- HfMnB4 (Cmmm): DFT-r2SCAN formation energy from the elements -0.67 eV atom⁻¹
- Sn<sub>2</sub>CoLa<sub>6</sub>S<sub>14</sub> (P3): DFT-r2SCAN formation energy from the elements -1.82 eV atom⁻¹
- Ba2SrSc2O6 (I4/mmm): DFT-r2SCAN formation energy from the elements -3.36 eV atom⁻¹
- GaZn<sub>2</sub>Pt<sub>3</sub> (Pmmm): optB86b-vdW formation energy from the elements -0.56 eV atom⁻¹
- Ca<sub>2</sub>SrGeO (P4/mmm): DFT-r2SCAN formation energy from the elements -1.66 eV atom⁻¹
- Cs<sub>2</sub>GeO<sub>2</sub>S (C2/m): r²SCAN+rVV10 formation energy from the elements -1.68 eV atom⁻¹
- InCu<sub>3</sub>Sb<sub>2</sub> (I4/mmm): TM formation energy from the elements 0.16 eV atom⁻¹
- SnPtMg (P-62m): MS-PBEl (remark: doubtful: it includes the strain energy of another functional's geometry) formation energy from the elements -0.68 eV atom⁻¹
- Cd3Hg2S5 (I-4m2): DFT-r2SCAN formation energy from the elements -0.58 eV atom⁻¹
- SnCu<sub>2</sub>SiF<sub>12</sub> (P-1): DFT-PBEsol formation energy from the elements -2.29 eV atom⁻¹
- AlAg<sub>2</sub>Ba (Cmcm): mBEEF (remark: doubtful: it includes the strain energy of another functional's geometry) formation energy from the elements -0.30 eV atom⁻¹
- C12H22O4Pb (P-1): r²SCAN+rVV10 formation energy from the elements -0.39 eV atom⁻¹
- V<sub>3</sub>Cr<sub>3</sub>Li<sub>4</sub>O<sub>12</sub> (P-1): r²SCAN+U formation energy from the elements -2.40 eV atom⁻¹
- Sr3TeSe2 (P-3m1): r²SCAN+rVV10 formation energy from the elements -2.26 eV atom⁻¹
- Ag<sub>2</sub>Rb<sub>2</sub>SeTe (P-6m2): DFT-PBEsol formation energy from the elements -0.62 eV atom⁻¹
- TaCr3Pt12 (P4/mmm): DFT-r2SCAN formation energy from the elements -0.45 eV atom⁻¹